HSE06 + SOC gives In0.6875Al0.0625Ga0.25As/In0.5Al0.25Ga0.25As on InP(001) a conduction band offset ΔEc (positive if lower in In₀.₆₈₇₅Al₀.₀₆₂₅Ga₀.₂₅As) of 0.259 eV, a valence band offset ΔEv (positive if lower in In₀.₅Al₀.₂₅Ga₀.₂₅As) of 0.166 eV, a theoretical bandgap of In₀.₆₈₇₅Al₀.₀₆₂₅Ga₀.₂₅As of 0.578 eV and a theoretical bandgap of In₀.₅Al₀.₂₅Ga₀.₂₅As of 1.00 eV. HSE06 + SOC gives In₀.₄₃₇₅Al₀.₁₈₇₅Ga₀.₃₇₅As/InₓGa₁₋ₓP (x = 0.9375) on GaAs(001) a conduction band offset ΔEc (positive if lower in In₀.₄₃₇₅Al₀.₁₈₇₅Ga₀.₃₇₅As) of -0.000887 eV, a valence band offset ΔEv (positive if lower in In₀.₉₃₇₅Ga₀.₀₆₂₅P) of 0.382 eV, a theoretical bandgap of In₀.₄₃₇₅Al₀.₁₈₇₅Ga₀.₃₇₅As of 1.07 eV and a theoretical bandgap of In₀.₉₃₇₅Ga₀.₀₆₂₅P of 1.45 eV. HSE06 + SOC predicts that AlₓGa₁₋ₓP (x = 0.375)/AlAs₁₋ₓPₓ (x = 0.375) on AlP(110) has a conduction band offset ΔEc (positive if lower in Al₀.₃₇₅Ga₀.₆₂₅P) of -0.372 eV, a valence band offset ΔEv (positive if lower in AlAs₀.₆₂₅P₀.₃₇₅) of -0.141 eV, a theoretical bandgap of Al₀.₃₇₅Ga₀.₆₂₅P of 2.23 eV and a theoretical bandgap of AlAs₀.₆₂₅P₀.₃₇₅ of 1.71 eV. HSE06 + SOC gives In₀.₅Ga₀.₅P₀.₁₂₅Sb₀.₈₇₅/CdS₁₋ₓSeₓ (x = 0.3125) on InAs(110) (remark: this method failed a lab check: barrier for electrons) a conduction band offset ΔEc (positive if lower in In₀.₅Ga₀.₅P₀.₁₂₅Sb₀.₈₇₅) of -0.487 eV. a dielectric-dependent hybrid + SOC predicts that AgTa0.25Nb0.75O3/SrSnO3 on AgTa0.25Nb0.75O3(001) (remark: this method failed a lab check: barrier for electrons) has a conduction band offset ΔEc (positive if lower in AgTa₀.₂₅Nb₀.₇₅O₃) of 0.786 eV. HSE06 + SOC gives Ge/Si₁₋ₓGeₓ (x = 0.75) on Si₀.₂₅Ge₀.₇₅(110) a conduction band offset ΔEc (positive if lower in Ge) of 0.039 eV, a valence band offset ΔEv (positive if lower in Si₀.₂₅Ge₀.₇₅) of 0.258 eV, a theoretical bandgap of Ge of 0.646 eV and a theoretical bandgap of Si₀.₂₅Ge₀.₇₅ of 0.943 eV. HSE06 + SOC predicts that InₓGa₁₋ₓAs (x = 0.75)/AlSb on In₀.₈₇₅Al₀.₁₂₅As(001) has a conduction band offset ΔEc (positive if lower in In₀.₇₅Ga₀.₂₅As) of 1.264 eV, a valence band offset ΔEv (positive if lower in AlSb) of -0.259 eV, a theoretical bandgap of In₀.₇₅Ga₀.₂₅As of 0.330 eV and a theoretical bandgap of AlSb of 1.334 eV. a dielectric-dependent hybrid + SOC predicts that PbZrO₃/BaZrO₃ on BaZrO₃(001) (remark: this method failed a lab check: barrier for electrons) has a conduction band offset ΔEc (positive if lower in PbZrO₃) of 1.280 eV. a dielectric-dependent hybrid + SOC predicts that Ba0.5Pb0.5Ti0.75Ge0.25O3/AgSbO3 on AgSbO3(001) (remark: this method failed a lab check: barrier for electrons) has a conduction band offset ΔEc (positive if lower in Ba₀.₅Pb₀.₅Ti₀.₇₅Ge₀.₂₅O₃) of -1.972 eV. HSE06 + SOC predicts that ZnₓCd₁₋ₓTe (x = 0.125)/HgₓMg₁₋ₓTe (x = 0.1875) on Zn₀.₂₅Cd₀.₇₅Te(001) has a conduction band offset ΔEc (positive if lower in Zn₀.₁₂₅Cd₀.₈₇₅Te) of 0.302 eV, a valence band offset ΔEv (positive if lower in Hg₀.₁₈₇₅Mg₀.₈₁₂₅Te) of 0.456 eV, a theoretical bandgap of Zn₀.₁₂₅Cd₀.₈₇₅Te of 1.30 eV and a theoretical bandgap of Hg₀.₁₈₇₅Mg₀.₈₁₂₅Te of 2.06 eV. HSE06 + SOC predicts that GaSb/In₀.₄₃₇₅Ga₀.₅₆₂₅As₀.₃₇₅Sb₀.₆₂₅ on GaSb(001) has a conduction band offset ΔEc (positive if lower in GaSb) of -0.453 eV, a valence band offset ΔEv (positive if lower in In₀.₄₃₇₅Ga₀.₅₆₂₅As₀.₃₇₅Sb₀.₆₂₅) of 0.144 eV, a theoretical bandgap of GaSb of 0.589 eV and a theoretical bandgap of In₀.₄₃₇₅Ga₀.₅₆₂₅As₀.₃₇₅Sb₀.₆₂₅ of 0.280 eV. HSE06 + SOC gives GaAs/Zn0.4375Cd0.5625S on GaAs(110) (remark: this method failed a lab check: barrier for electrons) a conduction band offset ΔEc (positive if lower in GaAs) of -0.326 eV. HSE06 + SOC predicts that InₓAl₁₋ₓN (x = 0.25)/AlN on GaN(0001) has a conduction band offset ΔEc (positive if lower in In₀.₂₅Al₀.₇₅N) of 1.26 eV, a theoretical bandgap of In₀.₂₅Al₀.₇₅N of 3.57 eV and a theoretical bandgap of AlN of 5.08 eV. HSE06 + SOC gives InAs₁₋ₓSbₓ (x = 0.6875)/In₀.₆₂₅Al₀.₃₁₂₅Ga₀.₀₆₂₅Sb on InAs₀.₃₁₂₅Sb₀.₆₈₇₅(001) (remark: a layer has next to no gap) a conduction band offset ΔEc (positive if lower in InAs₀.₃₁₂₅Sb₀.₆₈₇₅) of 0.662 eV, a valence band offset ΔEv (positive if lower in In₀.₆₂₅Al₀.₃₁₂₅Ga₀.₀₆₂₅Sb) of 0.025 eV, a theoretical bandgap of InAs₀.₃₁₂₅Sb₀.₆₈₇₅ of -0.062 eV and a theoretical bandgap of In₀.₆₂₅Al₀.₃₁₂₅Ga₀.₀₆₂₅Sb of 0.625 eV. HSE06 + SOC predicts that InₓAl₁₋ₓP (x = 0.1875)/AlAs₁₋ₓPₓ (x = 0.25) on GaAs(001) has a conduction band offset ΔEc (positive if lower in In₀.₁₈₇₅Al₀.₈₁₂₅P) of 0.127 eV, a valence band offset ΔEv (positive if lower in AlAs₀.₇₅P₀.₂₅) of -0.225 eV, a theoretical bandgap of In₀.₁₈₇₅Al₀.₈₁₂₅P of 2.039 eV and a theoretical bandgap of AlAs₀.₇₅P₀.₂₅ of 1.941 eV. HSE06 + SOC gives InSb/Cd₀.₆₈₇₅Mg₀.₃₁₂₅Se₀.₁₂₅Te₀.₈₇₅ on InSb(110) (remark: this method failed a lab check: barrier for electrons) a conduction band offset ΔEc (positive if lower in InSb) of 0.544 eV. HSE06 + SOC gives ZnSe₁₋ₓTeₓ (x = 0.875)/MgS₀.₅Se₀.₀₆₂₅Te₀.₄₃₇₅ on ZnSe₀.₁₂₅Te₀.₈₇₅(001) a conduction band offset ΔEc (positive if lower in ZnSe₀.₁₂₅Te₀.₈₇₅) of 0.146 eV, a valence band offset ΔEv (positive if lower in MgS₀.₅Se₀.₀₆₂₅Te₀.₄₃₇₅) of 0.876 eV, a theoretical bandgap of ZnSe₀.₁₂₅Te₀.₈₇₅ of 1.898 eV and a theoretical bandgap of MgS₀.₅Se₀.₀₆₂₅Te₀.₄₃₇₅ of 2.920 eV. HSE06 + SOC predicts that Si0.1875Ge0.8125/Ge on Si0.5Ge0.5(001) has a conduction band offset ΔEc (positive if lower in Si₀.₁₈₇₅Ge₀.₈₁₂₅) of 0.065 eV, a valence band offset ΔEv (positive if lower in Ge) of -0.196 eV, a theoretical bandgap of Si₀.₁₈₇₅Ge₀.₈₁₂₅ of 0.812 eV and a theoretical bandgap of Ge of 0.681 eV. HSE06 + SOC gives GaP/GaAs0.0625P0.9375 on GaP(001) a conduction band offset ΔEc (positive if lower in GaP) of -0.00394 eV, a valence band offset ΔEv (positive if lower in GaAs₀.₀₆₂₅P₀.₉₃₇₅) of -0.0606 eV, a theoretical bandgap of GaP of 2.22 eV and a theoretical bandgap of GaAs₀.₀₆₂₅P₀.₉₃₇₅ of 2.15 eV. HSE06 + SOC gives Si/Si₁₋ₓGeₓ (x = 0.25) on Si₀.₂₅Ge₀.₇₅(001) a conduction band offset ΔEc (positive if lower in Si) of 0.198 eV, a valence band offset ΔEv (positive if lower in Si₀.₇₅Ge₀.₂₅) of -0.122 eV, a theoretical bandgap of Si of 0.627 eV and a theoretical bandgap of Si₀.₇₅Ge₀.₂₅ of 0.704 eV. When the interface of Si with Si0.75Ge0.25 is measured, the conduction band offset is 20 meV (Si0.75Ge0.25's edge is the higher, film, SiGe compressively strained on unstrained Si, type II, heavily doped, uncertainty at least 60 meV, X-ray photoelectron spectroscopy) and the valence band offset is 180 meV (Si0.75Ge0.25's edge is the higher, film, strained, on unstrained Si (y = 0), error 60 meV, in situ x-ray photoemission). HSE06 + SOC predicts that InAs₁₋ₓPₓ (x = 0.6875)/InₓGa₁₋ₓAs (x = 0.375) on InP(110) has a conduction band offset ΔEc (positive if lower in InAs₀.₃₁₂₅P₀.₆₈₇₅) of -0.212 eV, a valence band offset ΔEv (positive if lower in In₀.₃₇₅Ga₀.₆₂₅As) of -0.256 eV, a theoretical bandgap of InAs₀.₃₁₂₅P₀.₆₈₇₅ of 1.043 eV and a theoretical bandgap of In₀.₃₇₅Ga₀.₆₂₅As of 0.575 eV. HSE06 + SOC gives ZnₓCd₁₋ₓSe (x = 0.375)/ZnₓMg₁₋ₓSe (x = 0.25) on InP(001) a conduction band offset ΔEc (positive if lower in Zn₀.₃₇₅Cd₀.₆₂₅Se) of 0.847 eV, a valence band offset ΔEv (positive if lower in Zn₀.₂₅Mg₀.₇₅Se) of 0.643 eV, a theoretical bandgap of Zn₀.₃₇₅Cd₀.₆₂₅Se of 1.62 eV and a theoretical bandgap of Zn₀.₂₅Mg₀.₇₅Se of 3.11 eV. HSE06 + SOC predicts that ZnₓMg₁₋ₓS (x = 0.375)/Zn₀.₇₅Mg₀.₂₅S₀.₁₈₇₅Se₀.₈₁₂₅ on GaAs(110) has a conduction band offset ΔEc (positive if lower in Zn₀.₃₇₅Mg₀.₆₂₅S) of -0.229 eV, a valence band offset ΔEv (positive if lower in Zn₀.₇₅Mg₀.₂₅S₀.₁₈₇₅Se₀.₈₁₂₅) of -0.847 eV, a theoretical bandgap of Zn₀.₃₇₅Mg₀.₆₂₅S of 3.75 eV and a theoretical bandgap of Zn₀.₇₅Mg₀.₂₅S₀.₁₈₇₅Se₀.₈₁₂₅ of 2.68 eV. HSE06 + SOC predicts that In₀.₈₁₂₅Al₀.₁₂₅Ga₀.₀₆₂₅As/AlSb on In₀.₈₇₅Al₀.₁₂₅As(001) has a conduction band offset ΔEc (positive if lower in In₀.₈₁₂₅Al₀.₁₂₅Ga₀.₀₆₂₅As) of 1.12 eV, a valence band offset ΔEv (positive if lower in AlSb) of -0.350 eV, a theoretical bandgap of In₀.₈₁₂₅Al₀.₁₂₅Ga₀.₀₆₂₅As of 0.559 eV and a theoretical bandgap of AlSb of 1.33 eV. a dielectric-dependent hybrid + SOC gives LaScO3/Ba0.5Pb0.5Sn0.5Ti0.5O3 on NdScO3(001) (remark: this method failed a lab check: barrier for electrons) a conduction band offset ΔEc (positive if lower in LaScO₃) of -1.811 eV. a dielectric-dependent hybrid + SOC predicts that β-(AlₓGa₁₋ₓ)₂O₃ (x = 0.125)/β-AlInₓGa₁₋ₓO₃ (x = 0.25) on β-AlIn₀.₂₅Ga₀.₇₅O₃(001) has a conduction band offset ΔEc (positive if lower in β-Al₀.₂₅Ga₁.₇₅O₃) of 0.313 eV, a theoretical bandgap of β-Al₀.₂₅Ga₁.₇₅O₃ of 5.295 eV and a theoretical bandgap of β-AlIn₀.₂₅Ga₀.₇₅O₃ of 5.753 eV. HSE06 + SOC gives Al₀.₉₃₇₅Ga₀.₀₆₂₅As₀.₉₃₇₅P₀.₀₆₂₅/GaAs on GaAs(001) a conduction band offset ΔEc (positive if lower in Al₀.₉₃₇₅Ga₀.₀₆₂₅As₀.₉₃₇₅P₀.₀₆₂₅) of -0.103 eV, a valence band offset ΔEv (positive if lower in GaAs) of -0.575 eV, a theoretical bandgap of Al₀.₉₃₇₅Ga₀.₀₆₂₅As₀.₉₃₇₅P₀.₀₆₂₅ of 1.983 eV and a theoretical bandgap of GaAs of 1.304 eV. a dielectric-dependent hybrid + SOC predicts that β-(InₓGa₁₋ₓ)₂O₃ (x = 0.125)/β-Ga₂O₃ on β-Ga₂O₃(2̄01) has a conduction band offset ΔEc (positive if lower in β-In₀.₂₅Ga₁.₇₅O₃) of 0.035 eV, a theoretical bandgap of β-In₀.₂₅Ga₁.₇₅O₃ of 4.871 eV and a theoretical bandgap of β-Ga₂O₃ of 5.050 eV. a dielectric-dependent hybrid + SOC gives β-Al₀.₂₅In₀.₂₅Ga₁.₅O₃/β-AlₓIn₁₋ₓGaO₃ (x = 0.5) on β-Ga₂O₃(001) a conduction band offset ΔEc (positive if lower in β-Al₀.₂₅In₀.₂₅Ga₁.₅O₃) of -0.0290 eV, a theoretical bandgap of β-Al₀.₂₅In₀.₂₅Ga₁.₅O₃ of 5.04 eV and a theoretical bandgap of β-Al₀.₅In₀.₅GaO₃ of 4.81 eV. HSE06 + SOC predicts that Hg₀.₂₅Zn₀.₇₅S₀.₅Te₀.₅/Zn₀.₉₃₇₅Mg₀.₀₆₂₅S₀.₃₁₂₅Se₀.₆₈₇₅ on GaAs(001) has a conduction band offset ΔEc (positive if lower in Hg₀.₂₅Zn₀.₇₅S₀.₅Te₀.₅) of 0.286 eV, a valence band offset ΔEv (positive if lower in Zn₀.₉₃₇₅Mg₀.₀₆₂₅S₀.₃₁₂₅Se₀.₆₈₇₅) of 0.909 eV, a theoretical bandgap of Hg₀.₂₅Zn₀.₇₅S₀.₅Te₀.₅ of 1.33 eV and a theoretical bandgap of Zn₀.₉₃₇₅Mg₀.₀₆₂₅S₀.₃₁₂₅Se₀.₆₈₇₅ of 2.52 eV. HSE06 + SOC gives Si0.28125Ge0.71875/Si0.78125Ge0.21875 on Si0.5Ge0.5(001) a conduction band offset ΔEc (positive if lower in Si₀.₂₈₁₂₅Ge₀.₇₁₈₇₅) of -0.392 eV, a valence band offset ΔEv (positive if lower in Si₀.₇₈₁₂₅Ge₀.₂₁₈₇₅) of 0.392 eV, a theoretical bandgap of Si₀.₂₈₁₂₅Ge₀.₇₁₈₇₅ of 0.870 eV and a theoretical bandgap of Si₀.₇₈₁₂₅Ge₀.₂₁₈₇₅ of 0.870 eV. HSE06 + SOC gives In₀.₃₇₅Ga₀.₆₂₅As₀.₅Sb₀.₅/GaSb on GaSb(001) a conduction band offset ΔEc (positive if lower in In₀.₃₇₅Ga₀.₆₂₅As₀.₅Sb₀.₅) of 0.513 eV, a valence band offset ΔEv (positive if lower in GaSb) of -0.177 eV, a theoretical bandgap of In₀.₃₇₅Ga₀.₆₂₅As₀.₅Sb₀.₅ of 0.253 eV and a theoretical bandgap of GaSb of 0.589 eV.